Calculations on a Sc-on-Cu substitution in L12 AuCu₃ (Pm-3m, No. 221) (1 out of 24) with r²SCAN+SOC yield a density of states within about 0.4 eV of the Fermi level of 0.302 states/eV per atom.
Calculations on Sr₄NiTaO₈ (Cmmm, No. 65) with r²SCAN+U yield a volume of 13.8 Å³/atom.
With mTASK, we obtain for PbGaAlSe₄ (P4/nbm, No. 125) an electron effective mass of 0.19 m_e.
Calculations on Cu2AlBS4 (C2) with SevenNet-0 (machine-learned potential) yield a volume of 16.4 Å³/atom.
With DFT-r2SCAN, we obtain for CaHfN₂ (R-3m, No. 166) an electron Frohlich coupling of 0.883, an electron polaron binding of 63 meV, an electron polaron mass of 0.36 m_e, a hole Frohlich coupling of 1.05, a hole polaron binding of 75 meV and a hole polaron mass of 0.61 m_e.
Calculations on a Nb-on-Hf substitution in HfI₄ (C2/c, No. 15) with r²SCAN+rVV10 with HSE06 band edges (remark: further charges may be stable) yield a transition level above valence band (+1/0) of 0.96 eV, a transition level below conduction band (+1/0) of 1.91 eV, a transition level above valence band (0/-1) of 1.97 eV and a transition level below conduction band (0/-1) of 0.90 eV.
With DFT-PBEsol, we obtain for Rb₄AlGa₃Si₂Ge₂ (Imm2, No. 44) (uniaxial [001] strain of +1.6%) a lowest optical phonon at the zone centre (negative if imaginary) of 44.47 cm⁻¹.
Calculations on Ag4Hg3Sn2Se9 (P1) with HSE06+SOC yield a undoped conductivity over relaxation time (600 K) of 0.00040 ×10¹⁸ per Ω m s and a undoped conductivity over relaxation time (900 K) of 0.017 ×10¹⁸ per Ω m s.
Calculations on a random mixed crystal of LaGa₀.₈₇₅Cu₀.₁₂₅O₃ (R-3c, No. 167) with DFT-r2SCAN yield a mean sizes of spin moments in atomic spheres (Cu) of 0.95 μB.
Calculations on a TlAsSe₃(100) slab (P2₁, No. 4) (film thickness 19.1 Å) with BEEF-vdW yield a surface ionization energy of 4.92 eV.
Calculations on a-Si₀.₇₇Mg₀.₂₃O₁.₀₃₈N₀.₄₈₈ with r²SCAN+rVV10 (remark: a learned potential made the glass) yield a Cahill-Pohl minimum thermal conductivity at 300 K of 1.3 W/(m K), a Cahill-Pohl minimum thermal conductivity at high temperature of 1.7 W/(m K), a longitudinal speed of sound of 7.36 km/s and a transverse speed of sound of 4.24 km/s.
With HSE06+SOC, we obtain for valence-band holes in Mg₆Ge₂Si (Immm, No. 71) a Seebeck coefficient at 900 K (doping 1e+18 per cm³) of -6 μV/K, a Seebeck coefficient at 900 K (doping 1e+19 per cm³) of 267 μV/K, a Seebeck coefficient at 900 K (doping 1e+20 per cm³) of 284 μV/K and a Seebeck coefficient at 900 K (doping 1e+21 per cm³) of 118 μV/K.
With DFT-r2SCAN, we obtain for YNi₃Ga₂ (P6/mmm, No. 191) a bulk modulus of 139 GPa.
With DFT-r2SCAN, we obtain for the 193Ir Mössbauer resonance in Ti₃Ir₄Al₈ (Fm-3m, No. 225) a mean isomer shift against Ir metal of 1.05 mm/s.
Calculations on Tl3BiTe2 (I4/mmm) with r²SCAN+rVV10 yield a volume of 31.8 Å³/atom.
Calculations on a-As₂₃Se₆₁Te₁₆ with r²SCAN+rVV10 (remark: a learned potential made the glass) yield a mean Born charge (As) of 1.81 e, a mean Born charge (Se) of -0.87 e and a mean Born charge (Te) of 0.77 e.